Tl₂PdCl₃Br in Amm2
functional: vdW-DF-cx
unit cell volume: 424.1 Å³
number of atoms in the cell: 14

K₃Ru₂OBr₁₀ in I4/mmm
functional: DFT (PBEsol)
unit cell volume: 928.0 Å³
number of atoms in the cell: 32